DFT results

formula, space group, theory, remark, result
K2Fe(SO4)2·6H2O, P21/c, r2SCAN+U, -, Curie Weiss temperature 0.036 K
ScTi4Zn5, P4/mmm, DFT (r2SCAN), "The state that began with all its spins parallel has moments of quite other sizes and reversed spins on Ti2, and lies 16 meV per spin above this order in r2SCAN, which is far less than spins in those directions do in the model. So its spins don't follow the model, and none of these values can be relied on", Curie Weiss temperature -64 K
CaFeGaO4, Cmcm, r2SCAN+U, -, Curie Weiss temperature -38 K
TlMnSbTe3, P21/m, DFT (r2SCAN), -, Curie Weiss temperature -769 K; slowest magnon speed 2.8 km/s